Simulation summary

Q: What does BSE on r²SCAN give for calcite-type magnesium carbonate?
A: The C K-edge linear dichroism is 26.90 Mb and the energy of the first C K-edge peak below the conduction band minimum (BSE) is 6.3 eV.